Calculated properties

[r²SCAN] cubic V₆RhAs (Pm-3, no. 200): color coordinate L* = 85, a* (CIELAB colour) = 0.00, color parameter b* = 4, CIE 1976 a,b chroma = 4